First-principles data

Compound & Symmetry & Method & Position of the strongest Raman peak [1/cm] & Percentage contribution of the strongest mode to the total integrated Raman intensity & Raman efficiency (strongest line) [×10⁻⁹ per cm per sr] & Spectrally integrated Raman efficiency (all bands) [×10⁻⁹ per cm per sr] & Average high-frequency dielectric constant ε$_{∞}$ \\
\hline
orthorhombic Mg$_{3}$HgO$_{4}$ & Pmn2$_{1}$, #31 & DFT-r2SCAN & 453 & 42 & 250 & 590 & 3.81 \\
triclinic ZnGa$_{2}$Se$_{3}$S & P1, #1 & DFT-r2SCAN & 166 & 34 & 1300 & 3700 & 6.43 \\
Lu3Y13O24 & C2 & DFT-r2SCAN & 376 & 22 & 43 & 190 & 3.77 \\
orthorhombic Ca$_{5}$TiN$_{4}$F$_{2}$ & Amm2, #38 & DFT-r2SCAN & 307 & 26 & 250 & 970 & 4.55 \\
orthorhombic SrO$_{2}$ & Pnma, #62 & DFT-r2SCAN & 883 & 55 & 130 & 240 & 2.97 \\
rhombohedral CdIn$_{4}$P$_{4}$Se & R3m, #160 & r2SCAN+rVV10 and r2SCAN & 301 & 29 & 720 & 2500 & 9.11 \\
ZrTi2O6 & Cm & DFT-r2SCAN & 194 & 18 & 480 & 2700 & 5.39 \\
rhombohedral Mg$_{2}$GaVO$_{6}$ & R3, #146 & DFT-r2SCAN & 120 & 27 & 1100 & 4000 & 4.75 \\
cubic Si$_{3}$As$_{4}$ & P$\bar{4}$3m, #215 & DFT-r2SCAN & 200 & 43 & 24000 & 56000 & 13.40 \\
Ag2HgGeS4 & Pc & DFT-r2SCAN & 352 & 26 & 4300 & 17000 & 7.34 \\
hexagonal LiAsF$_{6}$·3H$_{2}$O & P6$_{3}$mc, #186 & r2SCAN+rVV10 and r2SCAN & 3750 & 29 & 39 & 140 & 2.01 \\
tetragonal Ga$_{2}$GeS & I$\bar{4}$2d, #122 & DFT-r2SCAN & 193 & 57 & 9400 & 17000 & 11.11 \\
B2AsP & I-42d & DFT-r2SCAN & 774 & 38 & 1600 & 4300 & 9.12 \\
ZnInAlTe4 & I-4 & r2SCAN+rVV10 and r2SCAN & 103 & 34 & 5400 & 16000 & 8.03 \\
double perovskite Sr$_{2}$YSbO$_{6}$ & - & DFT-r2SCAN & 743 & 38 & 92 & 240 & 3.70 \\
rhombohedral Ag$_{3}$AuS$_{2}$ & R32, #155 & DFT-r2SCAN & 55 & 55 & 4900 & 8900 & 7.42 \\
Ba2ZnAsN & P21/m & r2SCAN+rVV10 and r2SCAN & 553 & 24 & 1200 & 5100 & 8.24 \\
LaSiO3F & P-62c & DFT-r2SCAN & 996 & 10 & 18 & 180 & 3.11 \\
scheelite-type ScVO$_{4}$ & I4$_{1}$/a, #88 & DFT-r2SCAN & 839 & 31 & 920 & 2900 & 5.53 \\
pseudowollastonite-type SrSiO$_{3}$ & - & DFT-r2SCAN & 975 & 28 & 29 & 100 & 2.64 \\
SrCaB5O9Cl·H2O & P1 & DFT-r2SCAN & 3490 & 20 & 21 & 110 & 2.76 \\